PBEsol+DMFT predicts that the (11-20) surface of Co2Al5 (R-3m) (6.9 Å film) has an electronic specific heat coefficient of 50.624 mJ/(mol K²).
PBEsol+DMFT gives ZrTaRu$_2$ (P4/mmm) an electronic specific heat coefficient of 8.092 mJ/(mol K²).
PBEsol+DMFT gives Hf2VTe6 (C2/m) an electronic specific heat coefficient of 54.594 mJ/(mol K²).
PBEsol+DMFT predicts that YPd2ZnGa2 (P-3m1) has an electronic specific heat coefficient of 5.652 mJ/(mol K²).
PBEsol+DMFT gives VIr7 (Fm-3m) an electronic specific heat coefficient of 15.432 mJ/(mol K²).
PBEsol+DMFT predicts that MgScCo$_3$Ni (R3m) has an electronic specific heat coefficient of 56.202 mJ/(mol K²).
PBEsol+DMFT predicts that SrPd2SnP (I4mm) (-1.2% biaxial strain in the (001) plane) has an electronic specific heat coefficient of 4.120 mJ/(mol K²).
PBEsol+DMFT gives CoAu$_2$CuSn$_2$ (C2/m) an electronic specific heat coefficient of 17.100 mJ/(mol K²).
PBEsol+DMFT gives Ir$_2$Co$_3$Ni$_3$ (Pmn2$_1$) ((2,2) superlattice) an electronic specific heat coefficient of 94.48 mJ/(mol K²).
PBEsol+DMFT predicts that Zr$_3$Fe (100) (Cmcm) (4.9 Å thick layer) has an electronic specific heat coefficient of 20.452 mJ/(mol K²).
PBEsol+DMFT predicts that MoMnFeAl (P4mm) has an electronic specific heat coefficient of 5.672 mJ/(mol K²).
PBEsol+DMFT predicts that Ti$_2$Co$_4$AlCu (P4/mmm) (under an applied pressure of 10 GPa) has an electronic specific heat coefficient of 4.984 mJ/(mol K²).
PBEsol+DMFT predicts that CsCl-type CoSi (Pm-3m) (-1% uniaxial strain along [111]) has an electronic specific heat coefficient of 6.402 mJ/(mol K²). Measurements on unstrained CoSi (B20, P213) find a Sommerfeld coefficient of 1.1 mJ/(mol K²).
PBEsol+DMFT gives Rh$_2$NiAl$_4$ (R$\bar{3}$m) an electronic specific heat coefficient of 4.949 mJ/(mol K²).
PBEsol+DMFT gives Sc$_6$FeSe$_2$ (P$\bar{6}$2m) an electronic specific heat coefficient of 22.014 mJ/(mol K²).
PBEsol+DMFT gives MgNi$_6$Ga (P4/mmm) an electronic specific heat coefficient of 60.120 mJ/(mol K²).